Task: estimate the r²SCAN+rVV10 result for amorphous Si84Al16 oxide (remark: a learned potential made the glass).
Answer: vibrational entropy at 300 K 1.71 k_B per atom and zero-point energy 103 meV/atom

Q: What does r²SCAN+rVV10 give for melt-quenched amorphous Si–As–Te (36 at.% Si, 24 at.% As and 40 at.% Te) (remark: a learned potential made the glass)?
A: The vibrational entropy at 300 K is 4.39 k_B per atom and the zero-point energy is 35.2 meV/atom.

Q: What does r²SCAN+rVV10 give for melt-quenched amorphous ZrBaTiO<sub>x</sub> (Zr:Ba:Ti = 76:17:7) (remark: a learned potential made the glass)?
A: The vibrational entropy at 300 K is 2.47 k_B per atom and the zero-point energy is 65.0 meV/atom.

Q: What does r²SCAN+rVV10 give for melt-quenched amorphous Hf<sub>0.67</sub>Si<sub>0.27</sub>Al<sub>0.06</sub>O<sub>x</sub> (remark: a learned potential made the glass)?
A: The vibrational entropy at 300 K is 2.20 k_B per atom and the zero-point energy is 78.8 meV/atom.

Q: What does r²SCAN+rVV10 give for melt-quenched amorphous Bi<sub>0.39</sub>Ta<sub>0.37</sub>Zr<sub>0.24</sub>O<sub>x</sub> (remark: a learned potential made the glass)?
A: The vibrational entropy at 300 K is 2.77 k_B per atom and the zero-point energy is 63.0 meV/atom.

Task: estimate the r²SCAN+rVV10 result for melt-quenched amorphous ZnWO<sub>x</sub> (Zn:W = 80:20) (remark: a learned potential made the glass).
Answer: vibrational entropy at 300 K 2.83 k_B per atom and zero-point energy 63.0 meV/atom

Q: What does r²SCAN+rVV10 give for amorphous Sn48In30Ga22 oxide (remark: a learned potential made the glass)?
A: The vibrational entropy at 300 K is 2.47 k_B per atom and the zero-point energy is 66.8 meV/atom.

Q: What does r²SCAN+rVV10 give for melt-quenched amorphous gallium indium zinc oxide (Ga<sub>0.41</sub>In<sub>0.32</sub>Zn<sub>0.27</sub>O<sub>1.365</sub>) (remark: a learned potential made the glass)?
A: The vibrational entropy at 300 K is 2.61 k_B per atom and the zero-point energy is 64.1 meV/atom.

Q: What does r²SCAN+rVV10 give for amorphous Si88H12 at 2.144 g/cm³ (remark: a learned potential made the glass)?
A: The vibrational entropy at 300 K is 2.30 k_B per atom and the zero-point energy is 75.6 meV/atom.

Q: What does r²SCAN+rVV10 give for melt-quenched amorphous B<sub>0.5</sub>Si<sub>0.29</sub>Zn<sub>0.14</sub>P<sub>0.07</sub>O<sub>x</sub> (remark: a learned potential made the glass)?
A: The vibrational entropy at 300 K is 1.78 k_B per atom and the zero-point energy is 112 meV/atom.

Task: estimate the r²SCAN+rVV10 result for melt-quenched amorphous Ge–Si–As–Se (20 at.% Ge, 12 at.% Si, 5 at.% As and 63 at.% Se) (remark: a learned potential made the glass).
Answer: vibrational entropy at 300 K 4.56 k_B per atom and zero-point energy 32.3 meV/atom

Task: estimate the r²SCAN+rVV10 result for melt-quenched amorphous Ba<sub>0.45</sub>Zn<sub>0.32</sub>Si<sub>0.23</sub>O<sub>x</sub> (remark: a learned potential made the glass).
Answer: vibrational entropy at 300 K 3.02 k_B per atom and zero-point energy 63.3 meV/atom

Q: What does r²SCAN+rVV10 give for melt-quenched amorphous Ge–Sb–Te–Se (22 at.% Ge, 22 at.% Sb, 22 at.% Te and 34 at.% Se) (remark: a learned potential made the glass)?
A: The vibrational entropy at 300 K is 5.41 k_B per atom and the zero-point energy is 22.0 meV/atom.

Task: estimate the r²SCAN+rVV10 result for melt-quenched amorphous Si-Mg-O-N (cation ratio Si:Mg = 95:5, N/(N+O) = 0.13) (remark: a learned potential made the glass; the cells have voids).
Answer: vibrational entropy at 300 K 1.60 k_B per atom and zero-point energy 105 meV/atom

Task: estimate the r²SCAN+rVV10 result for melt-quenched amorphous Al<sub>0.75</sub>Hf<sub>0.25</sub>O<sub>x</sub> (remark: a learned potential made the glass).
Answer: vibrational entropy at 300 K 1.82 k_B per atom and zero-point energy 84.6 meV/atom

Q: What does r²SCAN+rVV10 give for amorphous Ag25Sb14Ge9Te52 (remark: a learned potential made the glass)?
A: The vibrational entropy at 300 K is 6.00 k_B per atom and the zero-point energy is 17.4 meV/atom.

Task: estimate the r²SCAN+rVV10 result for amorphous La62Si23Hf9Al6 oxide (remark: a learned potential made the glass).
Answer: vibrational entropy at 300 K 2.67 k_B per atom and zero-point energy 66.9 meV/atom

Task: estimate the r2SCAN meta-GGA result for a-Fe–W–B (75 at.% Fe, 10 at.% W and 15 at.% B) (remark: a learned potential made the glass).
Answer: vibrational entropy at 300 K 3.25 k_B per atom and zero-point energy 44.2 meV/atom

Task: estimate the r²SCAN+rVV10 result for melt-quenched amorphous SiC<sub>9</sub> (mass density 3.299 g cm⁻³) (remark: a learned potential made the glass; the glass is under strong stress).
Answer: vibrational entropy at 300 K 0.564 k_B per atom and zero-point energy 159 meV/atom

Q: What does r²SCAN+rVV10 give for melt-quenched amorphous zinc tin indium oxide (Zn<sub>0.64</sub>Sn<sub>0.31</sub>In<sub>0.05</sub>O<sub>1.335</sub>) (remark: a learned potential made the glass)?
A: The vibrational entropy at 300 K is 2.66 k_B per atom and the zero-point energy is 61.6 meV/atom.

Q: What does r²SCAN+rVV10 give for amorphous Ge18In16Se37S29 (remark: a learned potential made the glass)?
A: The vibrational entropy at 300 K is 4.44 k_B per atom and the zero-point energy is 32.3 meV/atom.

Task: estimate the r²SCAN+rVV10 result for melt-quenched amorphous Mg<sub>0.5</sub>Al<sub>0.4</sub>Si<sub>0.1</sub>O<sub>x</sub> (remark: a learned potential made the glass).
Answer: vibrational entropy at 300 K 1.77 k_B per atom and zero-point energy 85.0 meV/atom

Q: What does r2SCAN meta-GGA give for a-Fe–Co–Hf–B (46 at.% Fe, 13 at.% Co, 10 at.% Hf and 31 at.% B) (remark: a learned potential made the glass)?
A: The vibrational entropy at 300 K is 2.86 k_B per atom and the zero-point energy is 54.7 meV/atom.

Task: estimate the r²SCAN+rVV10 result for melt-quenched amorphous Na<sub>2</sub>O-doped SiO<sub>2</sub> (22.4 mol% Na<sub>2</sub>O) (remark: a learned potential made the glass).
Answer: vibrational entropy at 300 K 2.09 k_B per atom and zero-point energy 90.8 meV/atom